Computed values

We ran PBE+D3(BJ) on W4Se5Te3 [P3m1] and found that its cell volume V is 256.8 Å³ and its number of atoms in the cell is 12.
We ran DFT (r2SCAN) on K$_{2}$TiAs$_{2}$O$_{6}$ [R-3m] and found that its cell volume (hexagonal axes) is 485.4 Å³, its number of atoms in the cell is 33 and its volume per atom is 14.71 Å³.